Task: estimate the r2SCAN meta-GGA result for magnesium metaphosphate (space group #162) (on the lattice of MgAs2O6).
Answer: average nearest-neighbor distance 1.819 angstrom and P-site bond length averaged over the 6 nearest neighbours 1.766 angstrom

Q: What does DFT (PBEsol) give for Co7Ti (space group #187) (+1.5% biaxial strain in the (0001) plane, other dimensions held) (remark: doubtful)?
A: The average nearest-neighbor distance is 2.461 angstrom, the distance from cobalt to the closest atom in its first coordination shell is 2.429 angstrom and the longest Co–X distance (X = first-shell neighbor) is 2.622 angstrom.

Task: estimate the HSE06 hybrid DFT result for a (0 1 0) slab of Ga3NP2 (space group #44) (16.4 Å film).
Answer: average nearest-neighbor distance 2.098 angstrom, geometric slab thickness excluding atomic radii 15.03 angstrom and closest atom–atom distance 1.932 angstrom

Q: What does r2SCAN meta-GGA give for PtW3 (space group #223) (+2% biaxial strain in the (001) plane, other dimensions held)?
A: The average nearest-neighbor distance is 2.605 angstrom, the distance from platinum to the closest atom in its first coordination shell is 2.816 angstrom and the longest Pt–X distance (X = first-shell neighbor) is 2.857 angstrom.

Q: What does DFT (PBEsol) give for Al5Ni2Sc (space group #71) (on the lattice of LaNi2Al5)?
A: The average nearest-neighbor distance is 2.451 angstrom and the Sc-site bond length averaged over the 18 nearest neighbours is 3.355 angstrom.

Task: estimate the r2SCAN meta-GGA result for a (0 0 1) slab of rock-salt strontium sulphide (space group #225) (17.9 Å film).
Answer: average nearest-neighbor distance 3.001 angstrom, geometric slab thickness excluding atomic radii 15.13 angstrom and closest atom–atom distance 2.965 angstrom

Task: estimate the r2SCAN meta-GGA result for RuTiSi (space group #189) (on the lattice of TiCoSi).
Answer: average nearest-neighbor distance 2.383 angstrom and Ru-site bond length averaged over the 12 nearest neighbours 2.623 angstrom

Q: What does DFT (PBEsol) give for ordered Cs0.5Rb1.5CuSn (space group #6) (+1% biaxial strain in the (010) plane, other dimensions held)?
A: The average nearest-neighbor distance is 3.084 angstrom, the distance from tin to the closest atom in its first coordination shell is 2.488 angstrom and the longest Sn–X distance (X = first-shell neighbor) is 2.500 angstrom.

Task: estimate the r2SCAN meta-GGA result for a (1 0 1) slab of ThCr2Si2-type Ru2BaAs2 (7.8 Å film).
Answer: average nearest-neighbor distance 2.602 angstrom, geometric slab thickness excluding atomic radii 6.687 angstrom and closest atom–atom distance 2.376 angstrom

Q: What does DFT (PBEsol) give for a (1 1 0) slab of Ti2GeO6 (space group #15) (7.7 Å film)?
A: The average nearest-neighbor distance is 1.776 angstrom, the geometric slab thickness excluding atomic radii is 4.987 angstrom and the closest atom–atom distance is 1.736 angstrom.

Q: What does HSE06+D3 give for YSeI (space group #59) (on the lattice of YSI)?
A: The average nearest-neighbor distance is 2.819 angstrom and the Se-site bond length averaged over the 4 nearest neighbours is 2.789 angstrom.

Task: estimate the DFT (PBEsol) result for a (11-20) slab of Nb3TiCN3 (space group #160) (4.6 Å film).
Answer: average nearest-neighbor distance 2.084 angstrom, geometric slab thickness excluding atomic radii 3.206 angstrom and closest atom–atom distance 1.980 angstrom

Task: estimate the r2SCAN meta-GGA result for a (1 0 0) slab of NiSi2P3 (space group #44) (7.0 Å film).
Answer: average nearest-neighbor distance 2.203 angstrom, geometric slab thickness excluding atomic radii 6.894 angstrom and closest atom–atom distance 2.150 angstrom

Q: What does r2SCAN meta-GGA give for a (1 0 0) slab of BiBa4I5 (space group #71) (10.3 Å film)?
A: The average nearest-neighbor distance is 3.405 angstrom, the geometric slab thickness excluding atomic radii is 8.210 angstrom and the closest atom–atom distance is 3.292 angstrom.

Q: What does r2SCAN meta-GGA give for VZrTa4N6 (space group #174) (on the lattice of Ta4NbVN6)?
A: The average nearest-neighbor distance is 2.063 angstrom and the Zr-site bond length averaged over the 6 nearest neighbours is 2.214 angstrom.

Q: What does DFT (PBEsol) give for Ag3SiTe4 (space group #121) (on the lattice of Cu3SiTe4)?
A: The average nearest-neighbor distance is 2.485 angstrom and the Ag-site bond length averaged over the 4 nearest neighbours is 2.570 angstrom.

Task: estimate the r2SCAN meta-GGA result for a (0001) slab of Al2ZnNi2 (space group #164) (9.7 Å film).
Answer: average nearest-neighbor distance 2.405 angstrom, geometric slab thickness excluding atomic radii 8.073 angstrom and closest atom–atom distance 2.387 angstrom

Task: estimate the r2SCAN meta-GGA result for GaCu2Mg (space group #123) (+3.6% shear strain between [100] and [001]).
Answer: average nearest-neighbor distance 2.595 angstrom, distance from gallium to the closest atom in its first coordination shell 2.595 angstrom and longest Ga–X distance (X = first-shell neighbor) 2.879 angstrom

Task: estimate the r2SCAN meta-GGA result for Si2C3 (space group C2/m) (+2% uniaxial strain along [100], other dimensions held).
Answer: average nearest-neighbor distance 1.731 angstrom, distance from carbon to the closest atom in its first coordination shell 1.605 angstrom and longest C–X distance (X = first-shell neighbor) 1.950 angstrom